rigid-ion Morse (force field) run on Ba3NiO4 in R-3c finished: V/N = 18.9 Å³ per atom
r2SCAN+rVV10 run on InHfTe2 in P-3m1 finished: nearest-neighbour bond length d(Hf–Te) = 2.88 angstrom, nearest-neighbour bond length d(In–Te) = 3.46 angstrom
DFT (r2SCAN) run on MgRh6Pt in C2/m, at 2.5 GPa finished: a-axis length = 8.522 angstrom, cell length b = 3.841 angstrom, length of lattice vector c = 7.683 angstrom, D_calc = 12.40 g/cc, avg. NN distance r_NN = 2.682 angstrom, shortest Rh–neighbor distance in the first coordination shell = 2.666 angstrom
DFT (r2SCAN) run on AgCuHgGeS4 in I-4 finished: shear elastic modulus = 21.6 GPa, Young's modulus = 58.6 GPa, Poisson ratio (ν) = 0.36, D_calc = 5.55 g/cc, B = 68.5 GPa, A_U = 0.86
r2SCAN+U run on FeInTeO6 in P42nm finished: pressure derivative of the band gap = 48.5 meV/GPa, computed hydrostatic deformation potential of the gap (dE_g/dlnV) = -9.24 eV, computed derivative of the smallest direct gap with respect to ln V = -9.26 eV, logarithmic volume derivative of the magnetic moment = 0.02, B = 191 GPa
hybrid DFT (HSE06) run on Zr2Cr3Fe in Amm2 finished: computed E_gap = 0.00 eV
DFT-PBEsol run on NaBaHgBi in F-43m finished: minimum optical phonon frequency ω_min at the Γ point (imaginary modes negative) = 45.01 cm^-1, double refraction (n_e − n_o) = 0.000
DFT (r2SCAN) run on Sr2Au7Zn in P-4m2 finished: Au–Au nearest-neighbor distance = 2.68 angstrom, nearest-neighbour bond length d(Au–Zn) = 2.74 angstrom, nearest-neighbour bond length d(Sr–Au) = 3.21 angstrom
SevenNet-0 (machine-learned potential) run on V3CoNi2Si3 in P3m1, Va_Si^{0} (site 2 of 3), 36-atom cell, from the pure elements finished: energy of formation = 2.54 eV
HSE06 + spin-orbit coupling run on AgSeF5 in Cc, holes (remark: The holes are so heavy that they may hop rather than move in bands, which the calculation assumes) finished: maximum power factor divided by relaxation time at 300 K = 7.5 ×10¹⁰ W/(m K² s)
DFT (r2SCAN) run on AgAuSe in Cmcm finished: effective hole mass parallel to a = 0.27 mₑ, hole effective mass along the b axis = 1.3 mₑ, hole effective mass along [001] = 1.9 mₑ
DFT (r2SCAN) run on CaCr2O7 in P21 finished: average Ca vibrational frequency ω_av = 207 cm^-1, average Cr vibrational frequency ω_av = 434 cm^-1, average O vibrational frequency ω_av = 431 cm^-1
DFT (r2SCAN) run on Sr2Pt4Al3Ge in P-4m2 finished: shear elastic modulus = 22.3 GPa, Young's modulus = 62.6 GPa, Poisson ratio (ν) = 0.40, D_calc = 9.36 g/cc, B = 107 GPa, A_U = 6.3
r2SCAN+rVV10 run on ordered LaTe0.8S0.2 in I4/mmm finished: C11 = 94.4 GPa, C12 = 65.7 GPa, C13 = 27.6 GPa, C33 = 133 GPa, C44 = 15.2 GPa, C66 = 73.7 GPa
DFT (r2SCAN) run on V3Rh2Ir3 in Immm finished: 450 nm reflectance = 68 %, 550 nm reflectance = 68 %, 633 nm reflectance = 67 %, 650 nm reflectance = 66 %
r2SCAN+D3(BJ) run on ordered InTe0.5Se0.5 in P3m1 finished: V/N = 32.7 Å³ per atom
DFT (r2SCAN) run on Ba2Ca2Ni3C5 in C2/m finished: avg. Bader vol. (Ba) = 26.5 Å3, avg. Bader vol. (Ca) = 14.3 Å3, avg. Bader vol. (Ni) = 19.1 Å3, avg. Bader vol. (C) = 15.3 Å3
r2SCAN+rVV10 run on Zr2AlN in P63/mmc finished: formation energy = -1.24 eV/atom
PBE0 run on BiTaO4 in Pnna, on the r2SCAN structure finished: computed E_gap = 5.20 eV [experiment: BiTaO4 (phase not stated): band gap 2.7 eV]
PBEsol+DMFT run on TiNi4 in I4/m finished: maximum dynamically screened moment of a d shell in the paramagnetic state = 0.131 μB, maximum instantaneous local moment of a d shell = 1.618 μB, mass enhancement m*/m = 1.494
DFT (r2SCAN) run on LiMgInMo3O12 in P-1 finished: shear elastic modulus = 29.5 GPa, Young's modulus = 76.9 GPa, Poisson ratio (ν) = 0.30, D_calc = 3.90 g/cc, B = 64.4 GPa, A_U = 0.60
PET-OMat-S (machine-learned potential) run on Sr2Rh2GeSi in P4mm finished: minimum optical phonon frequency ω_min at the Γ point (imaginary modes negative) = 94.72 cm^-1
DFT (LDA) run on La2TbAu2As4(11-3) slab in C2/m finished: surface energy γ = 0.67 J m⁻²
DFT-PBEsol run on Al3N2As in P3m1 finished: D(E) averaged from about 0.2 eV below to about 0.2 eV above E_F = 0.197 states/eV per atom